DFT results

AM05+SOC gives tetragonal CoPd2Zn in P4mm (remark: another spin order may be lower) a total magnetic moment of 1.79 μB per formula unit.